r2SCAN gives the (001) surface of La3CuN3 (P4/mmm) (ending in LaN over Cu and, on the other side, ending in LaN over LaN and Cu) a mean specific surface energy of 1.01 J m⁻² and a mean surface stress (fxx + fyy)/2 (tension positive) of 1.9 N/m.
r2SCAN+rVV10 gives KCaSbI6 (P312) a me* of 1.10 m_e.
r2SCAN predicts that a CaLaGaO4(100) slab (Pnma) has a surface formation energy of 1.2 J m⁻².
HSE06 gives YTiNbIr2 (I-4m2) a near-Fermi-level density of states (DOS, window half-width ≈ 0.2 eV) of 0.539 states/eV per atom.
r2SCAN predicts that Ba2YF7 (P21/c) has an electron effective mass at 19° from the a axis of 0.59 m_e, a me* along b of 0.69 m_e and an effective electron mass at 19° to the ab-plane normal of 0.71 m_e.
r2SCAN gives CaTm2S4 (Pnma) (remark: 4f moments left out) a magnetization M of 0.0 μ_B/atom.
r2SCAN gives La2Sn (I4/mmm) a product of resistivity and electron mean free path along the least favourable axis of 52.2 ×10⁻¹⁶ Ω m².
r2SCAN+U predicts that CsV2WO8 (P-3m1) has a n(Cs 5p) per atom summed over filled states of 6.0, a cesium 5p band centre (filled states only, Fermi level at zero) of -8.15 eV, a n(V 3d) per atom summed over filled states of 3.0, a vanadium 3d band centre (filled states only, Fermi level at zero) of -5.33 eV, a n(W 5d) per atom summed over filled states of 3.1 and a tungsten 5d band centre (filled states only, Fermi level at zero) of -6.32 eV.
HSE06 gives Mo2Si3C5 (R3m) (-1% uniaxial strain along [0001]) a V/N of 11 Å^3/atom.
PBEsol gives YGe (P2_1/m) a V/N of 22 Å^3/atom.
r2SCAN gives a double perovskite Sr2YTaO6(001) slab (top layer 2 O, then YTa, from the bulk band edges) a surface electron affinity χ of 1.5 eV.
r2SCAN+U+rVV10 gives KTl2MnCl6 (P-1) an E_VBM − E_VBM(opposite spin) of 0.09 eV and a width of the fully spin-polarized energy window above the CBM of 2.43 eV.
r2SCAN predicts that Ba5PtAg (P2_1/m) has a n(Ba 5p) per atom summed over filled states of 6.0, a barium 5p band centre (filled states only, Fermi level at zero) of -14.51 eV, a n(Pt 5d) per atom summed over filled states of 9.5, a platinum 5d band centre (filled states only, Fermi level at zero) of -3.02 eV, a n(Ag 4d) per atom summed over filled states of 9.9 and a silver 4d band centre (filled states only, Fermi level at zero) of -4.81 eV.
r2SCAN predicts that Cr2N (P2/c) has a magnetization M of 0.0 μ_B/atom.
rVV10 gives a 2D sheet of Sb2Te5 (C2/m) (2 layers) a cleavage energy Ecl of 0.4 J m⁻².
r2SCAN and HSE06 predicts that alpha-Cu(IO3)2 (remark: signs depend on the cell's orientation) has a piezoelectric coefficient e14 of 0.13 C m⁻², a piezoelectric coefficient e16 of 0.77 C m⁻², a piezoelectric coefficient e21 of 0.80 C m⁻², a piezoelectric coefficient e22 of 1.15 C m⁻², a piezoelectric coefficient e23 of 0.86 C m⁻² and a piezoelectric coefficient e25 of 0.16 C m⁻².